DFT results

CuAlSSe (space group Ama2, #40) / r2SCAN / cell volume V (Z = 8): 638.8 Å³
IrSiGe (space group Pmn21) / HSE06 / volume of the conventional unit cell: 96.76 Å³ / number of atoms in the cell: 6 / volume per atom: 16.13 Å³
RbGa2Bi2 (space group I4/mmm) / r²SCAN+rVV10 / volume of the conventional unit cell (10 atoms): 328.2 Å³
ZrCl (space group R3̄m, #166) / r2SCAN / cell volume V (hexagonal axes): 282.7 Å³ / number of atoms in the cell: 12
BaCdS₂ (space group Pnma, #62) / HSE06+D3 / volume of the unit cell: 406.1 Å³ / number of formula units Z: 4
CaMo₆Se₂S₆ (space group R3̄, #148) / r2SCAN / unit cell volume (hexagonal axes): 870.8 Å³ / number of formula units Z: 3
BiSbTe₃ (space group Cm, #8) / PBE+D3(BJ) / cell volume V (10 atoms): 323.4 Å³
hexagonal Mn₃Sn / HSE03 / unit cell volume (Z = 2): 147.5 Å³